Computed values

At the r2SCAN level, RbGe3TaO9 in P-6c2 shows an electrons per atom (filled shells, Rb 4p) of 6.0, a band centre from the valence band top (filled shells, Rb 4p) of -8.04 eV, an electrons per atom (filled shells, Ge 4s) of 0.5, a band centre from the valence band top (filled shells, Ge 4s) of -7.36 eV, an electrons per atom (filled shells, Ge 4p) of 0.9 and a band centre from the valence band top (filled shells, Ge 4p) of -4.05 eV.
According to r²SCAN+rVV10 with HSE06 band edges, Hf3AlN(001) (Cmcm) on top of Pb2ZrTiO6(100) (I4mm) [perovskite (110)] (remark: this method failed a lab check: a barrier's change between two metals on one substrate) has a hole barrier of 2.99 eV.
At the r²SCAN+rVV10 with HSE06 band edges level, a substitutional Mg impurity at the Al site in monoclinic Ag2Al2TeSe3 in C2, monoclinic (optimal growth conditions for forming the defect) shows a formation energy with Fermi level at valence band top (charge 0) of 1.54 eV and a formation energy with Fermi level at valence band top (charge -1) of 1.68 eV.
At the r2SCAN level, monoclinic Sr8Zn2Ga in C2/m, monoclinic shows a log moment slope with log volume of 0.92 and a hydrostatic bulk modulus of 17.0 GPa.